{"compound": "ZnMnWO₆", "space_group": "P4₂nm", "system": "at 300 K", "method": "r2SCAN+U", "phonon thermal conductivity in the a direction inside one 100 nm grain [W/m-K]": 5.1, "b-axis κph within one 100 nm crystallite [W/m-K]": 5.1, "c-axis κph within one 100 nm crystallite [W/m-K]": 3.7}
{"compound": "CsEuSiS₄", "space_group": "P2₁2₁2₁", "system": "at 300 K", "method": "r2SCAN+rVV10", "phonon thermal conductivity in the a direction inside one 100 nm grain [W/m-K]": 0.71, "b-axis κph within one 100 nm crystallite [W/m-K]": 1.0, "c-axis κph within one 100 nm crystallite [W/m-K]": 0.41}
{"compound": "Ca₂ZrSnO₆", "space_group": "R3", "system": "at 600 K", "method": "r2SCAN meta-GGA", "phonon thermal conductivity in the a direction inside one 100 nm grain [W/m-K]": 3.2, "b-axis κph within one 100 nm crystallite [W/m-K]": 3.2, "c-axis κph within one 100 nm crystallite [W/m-K]": 2.9}
{"compound": "WMoTe₃Se", "space_group": "P3m1", "system": "at 600 K", "method": "r2SCAN+rVV10", "phonon thermal conductivity in the a direction inside one 100 nm grain [W/m-K]": 9.1, "b-axis κph within one 100 nm crystallite [W/m-K]": 9.1, "c-axis κph within one 100 nm crystallite [W/m-K]": 0.26}